Calculations on RbKPdC2 [P3m1] with DFT-LDA yield a volume of the conventional unit cell (5 atoms) of 115.9 Å³.
Calculations on orthorhombic ZrHfO4 [Pnc2, No. 30] with DFT (PBE) yield a volume of the conventional unit cell (12 atoms) of 149.9 Å³.
Calculations on monoclinic Ga2BNP2 [Cm, No. 8] with r2SCAN meta-GGA yield a volume of the conventional unit cell of 170.1 Å³, a number of formula units Z of 2 and a volume per atom of 14.18 Å³.
Calculations on beta-GaS [P63/mmc] with PBE+D3(BJ) yield a volume of the conventional unit cell of 171.8 Å³ and a number of formula units Z of 4.
Calculations on Ir3Se8 [R-3] with PET-OMAD-S (machine-learned potential) yield a volume of the conventional unit cell (hexagonal axes) of 631.5 Å³ and a number of formula units Z of 3.
Calculations on tetragonal BaCa4Cu2N4 [P4/ncc, No. 130] with r2SCAN meta-GGA yield a volume of the conventional unit cell of 840.8 Å³ and a number of atoms in the cell of 44.
With r2SCAN+rVV10, we obtain for YNi3Au2 [P6/mmm] a volume of the conventional unit cell (6 atoms) of 94.58 Å³.
Calculations on chalcopyrite lithium selenoindate with MACE-MPA-0 (machine-learned potential) yield a volume of the conventional unit cell of 430.9 Å³ and a number of formula units Z of 4.
Calculations on tetragonal TiFeCoSi [P4222, No. 93] with DFT (PBEsol) yield a volume of the conventional unit cell of 182.2 Å³, a number of formula units Z of 4 and a volume per atom of 11.39 Å³.
With DFT (PBEsol), we obtain for monoclinic Mg2Nb2S7 [C2/m, No. 12] a volume of the conventional unit cell (Z = 2) of 531.2 Å³.
Calculations on CsLaS2 [R-3m] with PET-OMAD-S (machine-learned potential) yield a volume of the conventional unit cell (hexagonal axes) of 377.1 Å³ and a number of formula units Z of 3.
Calculations on tetragonal NaCu2VTe4 [P-42m, No. 111] with SCAN yield a volume of the conventional unit cell of 252.7 Å³ and a number of atoms in the cell of 8.
With r2SCAN meta-GGA, we obtain for monoclinic Ba8Zn3Cd [C2/m, No. 12] a volume of the conventional unit cell (24 atoms) of 1068 Å³.
Calculations on CsZnInF6 [Imma] with DFT (PBE) yield a volume of the conventional unit cell (36 atoms) of 654.8 Å³ and a volume per atom of 18.19 Å³.
Calculations on orthorhombic IrPt3 [Pmmm, No. 47] with r2SCAN-L yield a volume of the conventional unit cell (Z = 1) of 61.56 Å³.
Calculations on orthorhombic SrPb3Se4 [Cmmm, No. 65] with DFT (PBEsol) yield a volume of the conventional unit cell of 462.3 Å³ and a number of atoms in the cell of 16.
With HSE06 hybrid DFT, we obtain for tetragonal W2Si [I4/mcm, No. 140] a volume of the conventional unit cell (12 atoms) of 171.8 Å³.
Calculations on trigonal RbBe2F5 [P321, No. 150] with HSE06 hybrid DFT yield a volume of the conventional unit cell (8 atoms) of 121.6 Å³.
With rev-vdW-DF2, we obtain for trigonal SnTiPtSe6 [P312, No. 149] a volume of the conventional unit cell of 214.4 Å³ and a number of formula units Z of 1.
Calculations on tetragonal CuTlTe2 [I-42d, No. 122] with HSE06 hybrid DFT yield a volume of the conventional unit cell (16 atoms) of 503.6 Å³ and a volume per atom of 31.47 Å³.
Calculations on KNa2P [Pmmn] with PET-OMAD-S (machine-learned potential) yield a volume of the conventional unit cell of 221.2 Å³ and a number of atoms in the cell of 8.
Calculations on stannite CZGeSe [I-42m, No. 121] with DFT (PBEsol) yield a volume of the conventional unit cell of 342.9 Å³, a number of atoms in the cell of 16 and a volume per atom of 21.43 Å³.
With SevenNet-l3i5 (machine-learned potential), we obtain for cubic rubidium chloride (RbCl) [Pm-3m, No. 221] a volume of the conventional unit cell (2 atoms) of 64.07 Å³.
With HSE06 hybrid DFT, we obtain for monoclinic MgPb4Te4Se [C2/m, No. 12] a volume of the conventional unit cell (20 atoms) of 635.2 Å³ and a volume per atom of 31.76 Å³.
With r2SCAN meta-GGA, we obtain for SrPtO3 [P63mc] a volume of the conventional unit cell of 145.1 Å³ and a number of atoms in the cell of 10.
With r2SCAN meta-GGA, we obtain for orthorhombic GdNbSiN4 [Pnma, No. 62] a volume of the conventional unit cell (Z = 4) of 362.6 Å³.
With r2SCANh, we obtain for cubic GeSi7 [P-43m, No. 215] a volume of the conventional unit cell of 162.9 Å³ and a number of formula units Z of 1.
With PET-OMat-S (machine-learned potential), we obtain for hexagonal MnGa2PbO6 [P-6m2, No. 187] a volume of the conventional unit cell of 126.3 Å³ and a number of atoms in the cell of 10.
Calculations on fcc lanthanum metal with MACE-MPA-0 (machine-learned potential) yield a volume of the conventional unit cell (4 atoms) of 147.2 Å³ and a volume per atom of 36.81 Å³.
With r2SCAN+rVV10+SOC, we obtain for cubic Zr2MoPt [Fm-3m, No. 225] a volume of the conventional unit cell (16 atoms) of 289.6 Å³ and a volume per atom of 18.10 Å³.
With PBEsol+D3, we obtain for monoclinic Be2BrCl3 [Cm, No. 8] a volume of the conventional unit cell of 263.3 Å³ and a number of formula units Z of 2.
With r2SCAN meta-GGA, we obtain for monoclinic Ga2BiAlO6 [Cm, No. 8] a volume of the conventional unit cell of 238.4 Å³, a number of formula units Z of 2 and a volume per atom of 11.92 Å³.